| Formula | Symmetry | Case | Theory | Remark | Result |
|---|---|---|---|---|---|
| Hf₂V₃Rh | No. 166 | - | WC | - | N(E) within ~0.2 eV of EF 0.703 states/eV per atom |
| Ti₂MnCo₃ | No. 164 | - | r2SCAN+SOC | - | spin contribution to the magnetization 0.91 T |
| WRe | P42/mmc | - | r²SCAN | - | magnetic moment per atom 0.0 μB per atom |
| Ga₅AlP₃As₃ | No. 156 | neutral arsenic monovacancy (site 1 of 3), 36-atom cell | HSE | doubtful | computed largest energy gap near the Fermi level 0.749 eV; total spin moment ms of the cell 1 μ_B |
| C₁₄H₁₂N₂O₃ | No. 9 | - | r2SCAN+rVV10 | - | density-of-states mass of conduction electrons 7.3 m0; effective density of states in the conduction band at 300 K 4.9e+20 cm⁻³; energy difference between the first and second conduction bands 0.00 eV; hole mass 4.1 m0; valence-band density-of-states effective mass 12 m0; Nv at 300 K 1.1e+21 cm⁻³ |
| Ag₃Sn₂Ge₃P₆ | No. 217 | substitutional oxygen impurity at the phosphorus site, in the growth that favours it most | r2SCAN with HSE06 band edges | - | formation energy (charge +1, Fermi level at VBM) 2.24 eV; formation energy (charge 0, Fermi level at VBM) 2.22 eV; formation energy (charge -1, Fermi level at VBM) 2.24 eV |
| BaPuO₂ | No. 166 | - | r2SCAN+U | - | 5p-projected electron count per Ba site in the occupied bands 5.8; occupied Ba 5p band center relative to the Fermi level -14.24 eV; 6d-projected electron count per Pu site in the occupied bands 1.4; occupied Pu 6d band center relative to the Fermi level -4.46 eV; 5f-projected electron count per Pu site in the occupied bands 5.3; occupied Pu 5f band center relative to the Fermi level -1.86 eV |
| Cr₂ZrTi₂CN₄ | No. 44 | - | HSE | - | maximum atom-resolved spin moment 2.728 μ_B |
| Ge₂SbSe₂ | No. 160 | - | HSE06+D3 | - | computed min. direct gap 0.81 eV; density ρ 5.70 g/cm3; energy relative to competing phases 54 meV per atom |
| RbRhUS₃ | No. 63 | - | r²SCAN | - | Fermi-level DOS including spin-orbit effects 0.40 per eV per atom |
| YMn₄P₂ | No. 136 | - | PBEsol+DMFT at 600 K with a fixed double counting | - | magnetic-ion character at the poorer band edge in DMFT, set to 0 if gapless or if a wide band determines the gap 0.00 %; mean long-time local moment on manganese in dynamical mean-field theory 2.16 μ_B |
| TiCl2 | C2/m | sheet, 2 layers | LDA | - | surface electron affinity 4.6 eV |